tetragonal InGaN2 in I-42d, cerium replacing indium (CeIn) / r2SCAN with HSE06 band edges (remark: further charges may be stable) / emission width at 300 K (hole capture at charge 0) 0.36 eV
Sr2NiRh4Sn3 in P-4m2 / DFT-r2SCAN / field gradient Vzz (Sr) 0.70 ×10²¹ V/m² / field gradient's asymmetry (Sr) 0.94 / quadrupole coupling size (Sr) 5.14 MHz / highest NQR line (Sr) 0.792 MHz / field gradient Vzz (Ni) 1.07 ×10²¹ V/m² / field gradient's asymmetry (Ni) 0.00